DFT results

Q: What does PBEsol give for CrMgRbCsH6 (space group P3m1) (spins ferromagnetic)?
A: The formation enthalpy is -0.19 eV per atom.

Task: estimate the r2SCAN result for CaAl3 (space group P63/mmc).
Answer: formation enthalpy -0.20 eV per atom

Q: What does r2SCAN give for AlCu2Ba (space group P63/mmc)?
A: The formation enthalpy is -0.23 eV per atom.

Task: estimate the r2SCAN+rVV10 result for orthorhombic CuGeO3 (space group Pmma).
Answer: formation enthalpy -1.40 eV per atom